DFT results

Crystal, Symmetry, Theory, Result
ordered W₀.₂₅Mo₀.₇₅N, C2/m, PET-MAD-S 1.6 (machine-learned potential), conventional cell volume (16 atoms) 160.0 Å³
Pt₃Cd₃ZnSn, Pmm2, LDA, volume of the conventional unit cell 134.8 Å³; number of atoms in the cell 8